First-principles data

PBEsol+U run on SmLa2O4Cl [#123] finished: magnetization M = 0.6 μB per atom
r²SCAN+rVV10 with HSE06 band edges run on tetragonal LaOBr(001) grown on orthorhombic Sr2PdO3(001) finished: ΔEv (LaOBr relative to Sr2PdO3) = -3.54 eV, ΔEc (LaOBr relative to Sr2PdO3) = -0.543 eV
r2SCAN meta-GGA run on HoIrGe2 [#71], at 600 K finished: median mean free path of heat-carrying phonons = 26 nm, median group velocity of heat-carrying phonons = 2.1 km s⁻¹, κ-weighted median phonon relaxation time = 11 ps
DFT (PBEsol) run on BaLaAl2O6 [#225] finished: wavenumber of the lowest-lying optical phonon at the Brillouin zone centre (negative if imaginary) = 78.96 cm⁻¹